Simulation summary

crystal, symmetry, method, net magnetization [μB per atom]
K3Au3PbPo, R3m, r2SCAN+rVV10, 0.0
Cu2HgSiSe4, I-42m, r2SCAN, 0.0
Ba2Sn2Te3, P-3m1, vdW-DF3-opt2, 0.0
CaLuAlO4, Pc, r2SCAN, 0.0